PuBaK$_2$O$_4$ [P2/m, No. 10] | r2SCAN shifted to the HSE06 gap | refractive index at long wavelengths: 1.84 | electronic permittivity: 3.38 | refractive index at 589 nm: 1.87 | birefringence at long wavelengths: 0.153 | birefringence at 589 nm: 0.172 | Abbe number: 31
C$_{14}$H$_{18}$Cl$_2$N$_2$Pd [P-1, No. 2] | r2SCAN+rVV10 shifted to the HSE06 gap | refractive index at long wavelengths: 1.78 | electronic permittivity: 3.15 | refractive index at 589 nm: 1.81 | birefringence at long wavelengths: 0.193 | birefringence at 589 nm: 0.209 | Abbe number: 29
LiPbNpBr6 [P-31c] | r2SCAN+rVV10 shifted to the HSE06 gap | refractive index at long wavelengths: 1.95 | electronic permittivity: 3.80 | refractive index at 589 nm: 2.00 | birefringence at long wavelengths: 0.040 | birefringence at 589 nm: 0.049 | Abbe number: 23
Mn$_5$SnP$_6$O$_{24}$ [P1, No. 1] | r2SCAN+U shifted to the HSE06 gap | refractive index at long wavelengths: 1.84 | electronic permittivity: 3.40 | refractive index at 589 nm: 1.97 | birefringence at long wavelengths: 0.059 | birefringence at 589 nm: 0.088 | onset of direct absorption at 1 per μm: 2.42 eV
elpasolite TbNaCs$_2$F$_6$ | r2SCAN shifted to the HSE06 gap (remark: 4f levels left out) | refractive index at long wavelengths: 1.50 | electronic permittivity: 2.25 | refractive index at 589 nm: 1.51 | Abbe number: 88 | onset of direct absorption at 1 per μm: 9.24 eV | calculated onset above band gap: 0.01 eV
CsTlNiBr6 [P312] | r2SCAN+U+rVV10 shifted to the HSE06 gap | refractive index at long wavelengths: 1.93 | electronic permittivity: 3.72 | refractive index at 589 nm: 2.04 | birefringence at long wavelengths: 0.070 | birefringence at 589 nm: 0.115 | onset of direct absorption at 1 per μm: 2.84 eV
MnNaRb$_2$O$_4$ [P2$_1$/m, No. 11] | r2SCAN+U shifted to the HSE06 gap | refractive index at long wavelengths: 1.76 | electronic permittivity: 3.11 | refractive index at 589 nm: 1.81 | birefringence at long wavelengths: 0.040 | birefringence at 589 nm: 0.044 | Abbe number: 22
NiTl$_2$Na$_3$O$_6$ [C2/m, No. 12] | r2SCAN+U shifted to the HSE06 gap | refractive index at long wavelengths: 2.19 | electronic permittivity: 4.80 | refractive index at 589 nm: 2.39 | birefringence at long wavelengths: 0.324 | birefringence at 589 nm: 0.470 | onset of direct absorption at 1 per μm: 2.22 eV
Pb$_2$LiNaCl$_6$ [R3, No. 146] | r2SCAN+rVV10 shifted to the HSE06 gap | refractive index at long wavelengths: 1.92 | electronic permittivity: 3.70 | refractive index at 589 nm: 1.98 | birefringence at long wavelengths: 0.030 | birefringence at 589 nm: 0.034 | Abbe number: 24
PuThNa$_2$N$_4$ [P2/m, No. 10] | r2SCAN shifted to the HSE06 gap | refractive index at long wavelengths: 2.97 | electronic permittivity: 8.82 | birefringence at long wavelengths: 1.311 | birefringence at 589 nm: 2.643 | onset of direct absorption at 1 per μm: 1.59 eV | calculated onset above band gap: 0.19 eV
YWO4 [C2] | r2SCAN+U shifted to the HSE06 gap | refractive index at long wavelengths: 2.39 | electronic permittivity: 5.69 | refractive index at 589 nm: 2.24 | birefringence at long wavelengths: 0.181 | birefringence at 589 nm: 0.146 | onset of direct absorption at 1 per μm: 0.91 eV
Bi$_2$Ba$_5$O$_2$ [P4/mmm, No. 123] | r2SCAN+rVV10 shifted to the HSE06 gap | refractive index at long wavelengths: 2.88 | electronic permittivity: 8.29 | refractive index at 589 nm: 3.13 | birefringence at long wavelengths: 0.208 | birefringence at 589 nm: 0.044 | onset of direct absorption at 1 per μm: 0.98 eV
Ta$_3$Ba$_2$KO$_{10}$ [P4/mmm, No. 123] | r2SCAN shifted to the HSE06 gap | refractive index at long wavelengths: 1.97 | electronic permittivity: 3.88 | refractive index at 589 nm: 2.01 | birefringence at long wavelengths: 0.042 | birefringence at 589 nm: 0.039 | Abbe number: 33
PuCu$_2$Br$_8$ [C2/m, No. 12] | r2SCAN+rVV10 shifted to the HSE06 gap | refractive index at long wavelengths: 2.46 | electronic permittivity: 6.06 | birefringence at long wavelengths: 0.960 | birefringence at 589 nm: 3.545 | onset of direct absorption at 1 per μm: 1.47 eV
BiAsSe$_3$ [R3m, No. 160] | r2SCAN+rVV10 shifted to the HSE06 gap | refractive index at long wavelengths: 4.73 | electronic permittivity: 22.3 | refractive index at 589 nm: 6.32 | birefringence at long wavelengths: 0.334 | birefringence at 589 nm: 0.993 | onset of direct absorption at 1 per μm: 0.94 eV
Ba3GaSb3 [Cmce] | r2SCAN+rVV10 shifted to the HSE06 gap | refractive index at long wavelengths: 3.23 | electronic permittivity: 10.4 | refractive index at 589 nm: 3.50 | birefringence at long wavelengths: 0.167 | birefringence at 589 nm: 0.105 | onset of direct absorption at 1 per μm: 0.98 eV
NiCaP2O7 [P-1, No. 2] | r2SCAN+U shifted to the HSE06 gap | refractive index at long wavelengths: 1.69 | electronic permittivity: 2.85 | refractive index at 589 nm: 1.70 | birefringence at long wavelengths: 0.025 | birefringence at 589 nm: 0.027 | Abbe number: 69
CrMnTl$_2$F$_6$ [I4/mmm, No. 139] | r2SCAN+U shifted to the HSE06 gap | refractive index at long wavelengths: 1.79 | electronic permittivity: 3.20 | refractive index at 589 nm: 1.83 | birefringence at long wavelengths: 0.013 | birefringence at 589 nm: 0.010 | onset of direct absorption at 1 per μm: 3.29 eV
RbBrCl [I4/mmm, No. 139] | r2SCAN+rVV10 shifted to the HSE06 gap | refractive index at long wavelengths: 1.93 | electronic permittivity: 3.71 | refractive index at 589 nm: 2.10 | birefringence at long wavelengths: 0.929 | birefringence at 589 nm: 1.288 | onset of direct absorption at 1 per μm: 3.32 eV
TlNaRbSb [R3m, No. 160] | r2SCAN shifted to the HSE06 gap + spin-orbit coupling | refractive index at long wavelengths: 3.37 | electronic permittivity: 11.3 | refractive index at 589 nm: 3.85 | birefringence at long wavelengths: 0.616 | birefringence at 589 nm: 1.055 | onset of direct absorption at 1 per μm: 0.98 eV
SmLiP$_4$O$_{12}$ [C2/c, No. 15] | r2SCAN shifted to the HSE06 gap | refractive index at long wavelengths: 1.61 | electronic permittivity: 2.58 | refractive index at 589 nm: 1.62 | birefringence at long wavelengths: 0.028 | birefringence at 589 nm: 0.029 | Abbe number: 80
double perovskite TiCoPr$_2$O$_6$ | r2SCAN+U shifted to the HSE06 gap | refractive index at long wavelengths: 2.19 | electronic permittivity: 4.80 | refractive index at 589 nm: 2.25 | birefringence at long wavelengths: 0.031 | birefringence at 589 nm: 0.036 | Abbe number: 25
Ba$_5$B$_4$TeO$_{14}$ [P4/mnc, No. 128] | r2SCAN shifted to the HSE06 gap | refractive index at long wavelengths: 1.77 | electronic permittivity: 3.15 | refractive index at 589 nm: 1.79 | birefringence at long wavelengths: 0.039 | birefringence at 589 nm: 0.042 | Abbe number: 53
SbPCl4F6 [P4/n] | r2SCAN+rVV10 shifted to the HSE06 gap | refractive index at long wavelengths: 1.60 | electronic permittivity: 2.56 | refractive index at 589 nm: 1.62 | birefringence at long wavelengths: 0.003 | birefringence at 589 nm: 0.004 | Abbe number: 54
PdMnTlCl$_6$ [P1, No. 1] | r2SCAN+U+rVV10 shifted to the HSE06 gap | refractive index at long wavelengths: 2.11 | electronic permittivity: 4.47 | refractive index at 589 nm: 1.87 | birefringence at long wavelengths: 0.434 | birefringence at 589 nm: 0.315 | onset of direct absorption at 1 per μm: 1.67 eV
ScCe$_2$LiS$_5$ [Cmc2$_1$, No. 36] | r2SCAN shifted to the HSE06 gap | refractive index at long wavelengths: 2.57 | electronic permittivity: 6.61 | refractive index at 589 nm: 2.65 | birefringence at long wavelengths: 0.088 | birefringence at 589 nm: 0.195 | onset of direct absorption at 1 per μm: 1.61 eV
PuPdI$_6$ [C2/m, No. 12] | r2SCAN+rVV10 shifted to the HSE06 gap | refractive index at long wavelengths: 3.05 | electronic permittivity: 9.33 | refractive index at 589 nm: 2.50 | birefringence at long wavelengths: 0.944 | birefringence at 589 nm: 1.871 | onset of direct absorption at 1 per μm: 0.85 eV
ZnLiFrPo$_2$ [I-4m2, No. 119] | r2SCAN shifted to the HSE06 gap + spin-orbit coupling | refractive index at long wavelengths: 2.84 | electronic permittivity: 8.08 | refractive index at 589 nm: 3.02 | birefringence at long wavelengths: 0.119 | birefringence at 589 nm: 0.304 | onset of direct absorption at 1 per μm: 0.72 eV
C13H11N7O3 [P2/c] | r2SCAN+rVV10 shifted to the HSE06 gap | refractive index at long wavelengths: 1.79 | electronic permittivity: 3.20 | refractive index at 589 nm: 1.85 | birefringence at long wavelengths: 0.522 | birefringence at 589 nm: 0.604 | Abbe number: 15
Al$_2$MnCl$_8$ [C2/c, No. 15] | r2SCAN+U+rVV10 shifted to the HSE06 gap | refractive index at long wavelengths: 1.69 | electronic permittivity: 2.86 | refractive index at 589 nm: 1.71 | birefringence at long wavelengths: 0.020 | birefringence at 589 nm: 0.022 | Abbe number: 48
BaAcF5 [C2/c] | r2SCAN shifted to the HSE06 gap | refractive index at long wavelengths: 1.55 | electronic permittivity: 2.40 | refractive index at 589 nm: 1.56 | birefringence at long wavelengths: 0.016 | birefringence at 589 nm: 0.016 | Abbe number: 94
LaBi2O4F [P4/mmm] | r2SCAN shifted to the HSE06 gap | refractive index at long wavelengths: 2.17 | electronic permittivity: 4.72 | refractive index at 589 nm: 2.28 | birefringence at long wavelengths: 0.012 | birefringence at 589 nm: 0.034 | onset of direct absorption at 1 per μm: 2.54 eV